Computed values

We ran r2SCAN+U on Sr6Co5O15 (C2) (300 K) and found that its lattice thermal conductivity along the a axis within a single 100 nm grain is 3.5 W/m·K, its intragranular κ_lat along the b axis (grain size 100 nm) is 1.2 W/m·K and its lattice thermal conductivity along the c axis within a single 100 nm grain is 2.5 W/m·K.
We ran r2SCAN meta-GGA on FeRuP4 (P2/m) (600 K) and found that its lattice thermal conductivity along the a axis within a single 100 nm grain is 13 W/m·K, its intragranular κ_lat along the b axis (grain size 100 nm) is 17 W/m·K and its lattice thermal conductivity along the c axis within a single 100 nm grain is 13 W/m·K.
We ran r2SCAN+rVV10 on YCu2ScTe4 (P2/m) (at 300 K) and found that its lattice thermal conductivity along the a axis within a single 100 nm grain is 0.93 W/m·K, its intragranular κ_lat along the b axis (grain size 100 nm) is 1.8 W/m·K and its lattice thermal conductivity along the c axis within a single 100 nm grain is 1.1 W/m·K.
We ran r2SCAN meta-GGA on SrCaZnP2 (Cmc21) (at 300 K) and found that its lattice thermal conductivity along the a axis within a single 100 nm grain is 3.1 W/m·K, its intragranular κ_lat along the b axis (grain size 100 nm) is 0.79 W/m·K and its lattice thermal conductivity along the c axis within a single 100 nm grain is 1.4 W/m·K.
When Ba2SrCaSe4 (P2/m) (600 K) is calculated with r2SCAN+rVV10, the lattice thermal conductivity along the a axis within a single 100 nm grain is 1.6 W/m·K, the intragranular κ_lat along the b axis (grain size 100 nm) is 1.8 W/m·K and the lattice thermal conductivity along the c axis within a single 100 nm grain is 1.6 W/m·K.
We ran r2SCAN+rVV10 on Mg2Al2Se5 (P-3m1) (at 300 K) and found that its lattice thermal conductivity along the a axis within a single 100 nm grain is 5.8 W/m·K, its intragranular κ_lat along the b axis (grain size 100 nm) is 5.8 W/m·K and its lattice thermal conductivity along the c axis within a single 100 nm grain is 0.52 W/m·K.
When Mg2ZnO3 (Cmc21) (300 K) is calculated with r2SCAN meta-GGA, the lattice thermal conductivity along the a axis within a single 100 nm grain is 11 W/m·K, the intragranular κ_lat along the b axis (grain size 100 nm) is 12 W/m·K and the lattice thermal conductivity along the c axis within a single 100 nm grain is 20 W/m·K.
We ran r2SCAN+rVV10 on SrCuSb (P63/mmc) (600 K) and found that its lattice thermal conductivity along the a axis within a single 100 nm grain is 2.3 W/m·K, its intragranular κ_lat along the b axis (grain size 100 nm) is 2.3 W/m·K and its lattice thermal conductivity along the c axis within a single 100 nm grain is 1.2 W/m·K.
We ran r2SCAN meta-GGA on orthorhombic BaSi2 (300 K) and found that its lattice thermal conductivity along the a axis within a single 100 nm grain is 0.89 W/m·K, its intragranular κ_lat along the b axis (grain size 100 nm) is 1.1 W/m·K and its lattice thermal conductivity along the c axis within a single 100 nm grain is 0.96 W/m·K.
We ran r2SCAN meta-GGA on AuIrS2 (P63/mmc) (600 K) and found that its lattice thermal conductivity along the a axis within a single 100 nm grain is 9.3 W/m·K, its intragranular κ_lat along the b axis (grain size 100 nm) is 9.3 W/m·K and its lattice thermal conductivity along the c axis within a single 100 nm grain is 10 W/m·K.
When K2Ge(IO3)6 (R-3) (300 K) is calculated with r2SCAN meta-GGA, the lattice thermal conductivity along the a axis within a single 100 nm grain is 1.4 W/m·K, the intragranular κ_lat along the b axis (grain size 100 nm) is 1.4 W/m·K and the lattice thermal conductivity along the c axis within a single 100 nm grain is 1.2 W/m·K.
We ran r2SCAN+rVV10 on PdSeO3 (C2/m) (300 K) and found that its lattice thermal conductivity along the a axis within a single 100 nm grain is 2.5 W/m·K, its intragranular κ_lat along the b axis (grain size 100 nm) is 6.1 W/m·K and its lattice thermal conductivity along the c axis within a single 100 nm grain is 1.6 W/m·K.
We ran r2SCAN+rVV10 on BaCaZnBi2 (Cmc21) (300 K) and found that its lattice thermal conductivity along the a axis within a single 100 nm grain is 1.5 W/m·K, its intragranular κ_lat along the b axis (grain size 100 nm) is 1.1 W/m·K and its lattice thermal conductivity along the c axis within a single 100 nm grain is 0.90 W/m·K.
When CaY3Mn4O12 (Pm) (300 K) is calculated with r2SCAN+U (remark: metallic, and in good metals electrons carry most of the heat; the lattice part leaves out scattering by electrons, so may be too high), the lattice thermal conductivity along the a axis within a single 100 nm grain is 3.6 W/m·K, the intragranular κ_lat along the b axis (grain size 100 nm) is 4.2 W/m·K and the lattice thermal conductivity along the c axis within a single 100 nm grain is 3.5 W/m·K.
We ran r2SCAN+rVV10 on CdBeTe2 (I-42d) (at 600 K) and found that its lattice thermal conductivity along the a axis within a single 100 nm grain is 1.8 W/m·K, its intragranular κ_lat along the b axis (grain size 100 nm) is 1.8 W/m·K and its lattice thermal conductivity along the c axis within a single 100 nm grain is 1.4 W/m·K.
When Sr2PdSn2O8 (C2/m) (300 K) is calculated with r2SCAN meta-GGA, the lattice thermal conductivity along the a axis within a single 100 nm grain is 4.1 W/m·K, the intragranular κ_lat along the b axis (grain size 100 nm) is 6.4 W/m·K and the lattice thermal conductivity along the c axis within a single 100 nm grain is 6.2 W/m·K.
When delafossite CuFeO2 (R-3m) (at 600 K) is calculated with r2SCAN+U, the lattice thermal conductivity along the a axis within a single 100 nm grain is 4.8 W/m·K, the intragranular κ_lat along the b axis (grain size 100 nm) is 4.8 W/m·K and the lattice thermal conductivity along the c axis within a single 100 nm grain is 9.1 W/m·K.
When beta-SnB4O7 (300 K) is calculated with r2SCAN meta-GGA, the lattice thermal conductivity along the a axis within a single 100 nm grain is 3.3 W/m·K, the intragranular κ_lat along the b axis (grain size 100 nm) is 6.6 W/m·K and the lattice thermal conductivity along the c axis within a single 100 nm grain is 6.0 W/m·K.
We ran r2SCAN+U on NiPtO3 (R-3) (at 300 K) and found that its lattice thermal conductivity along the a axis within a single 100 nm grain is 14 W/m·K, its intragranular κ_lat along the b axis (grain size 100 nm) is 14 W/m·K and its lattice thermal conductivity along the c axis within a single 100 nm grain is 8.4 W/m·K.
We ran r2SCAN meta-GGA on CaB6O10 (P21/c) (300 K) and found that its lattice thermal conductivity along the a axis within a single 100 nm grain is 1.4 W/m·K, its intragranular κ_lat along the b axis (grain size 100 nm) is 2.3 W/m·K and its lattice thermal conductivity along the c axis within a single 100 nm grain is 1.6 W/m·K.
We ran r2SCAN+U on AgNiFeF6 (P-31c) (300 K) and found that its lattice thermal conductivity along the a axis within a single 100 nm grain is 2.1 W/m·K, its intragranular κ_lat along the b axis (grain size 100 nm) is 2.1 W/m·K and its lattice thermal conductivity along the c axis within a single 100 nm grain is 0.97 W/m·K.
We ran r2SCAN meta-GGA on Bi2MgPdO6 (P21/c) (at 300 K) and found that its lattice thermal conductivity along the a axis within a single 100 nm grain is 2.9 W/m·K, its intragranular κ_lat along the b axis (grain size 100 nm) is 2.1 W/m·K and its lattice thermal conductivity along the c axis within a single 100 nm grain is 2.4 W/m·K.
We ran r2SCAN meta-GGA on Ca3P4 (Fdd2) (300 K) and found that its lattice thermal conductivity along the a axis within a single 100 nm grain is 2.5 W/m·K, its intragranular κ_lat along the b axis (grain size 100 nm) is 2.3 W/m·K and its lattice thermal conductivity along the c axis within a single 100 nm grain is 2.6 W/m·K.
When CdPt3O6 (Cmmm) (300 K) is calculated with r2SCAN meta-GGA, the lattice thermal conductivity along the a axis within a single 100 nm grain is 15 W/m·K, the intragranular κ_lat along the b axis (grain size 100 nm) is 14 W/m·K and the lattice thermal conductivity along the c axis within a single 100 nm grain is 24 W/m·K.